DFT results

GaSbS4 (space group P2/m), temperature: 300, mass of: Ga, mass: 114.8 by Boltzmann equation in r2SCAN+rVV10, with Ga's mass set to 114.8 -> off-diagonal share of the phonon thermal conductivity at 300 K from r2SCAN Boltzmann transport with one atomic species assigned a different mass 3.00 %, relative weight of four-phonon processes in the scattering of heat-conducting phonons at 300 K after changing the mass of one atomic species (r2SCAN Boltzmann transport) 5.0 %, mean free path above which phonons carry half of the heat at 300 K (Boltzmann transport equation, r²SCAN, altered mass for one element) 42.7 nm, κL along a at 300 K (BTE, r2SCAN, one element's mass modified) 6.29 W/(m K), κl,b (300 K, BTE, r2SCAN, mass substitution on one element) 6.70 W/(m K), lattice thermal conductivity along the c axis at 300 K (BTE, r2SCAN, one element's mass modified) 1.67 W/(m K)
Ba3V2S8 (space group I-43d), temperature: 300, mass of: S, mass: 79.0 by Boltzmann equation in r2SCAN, with S's mass set to 79 -> off-diagonal share of the phonon thermal conductivity at 300 K from r2SCAN Boltzmann transport with one atomic species assigned a different mass 59.06 %, relative weight of four-phonon processes in the scattering of heat-conducting phonons at 300 K after changing the mass of one atomic species (r2SCAN Boltzmann transport) 14.2 %, mean free path above which phonons carry half of the heat at 300 K (Boltzmann transport equation, r²SCAN, altered mass for one element) 5.8 nm, κL along a at 300 K (BTE, r2SCAN, one element's mass modified) 0.35 W/(m K), κl,b (300 K, BTE, r2SCAN, mass substitution on one element) 0.35 W/(m K), lattice thermal conductivity along the c axis at 300 K (BTE, r2SCAN, one element's mass modified) 0.35 W/(m K)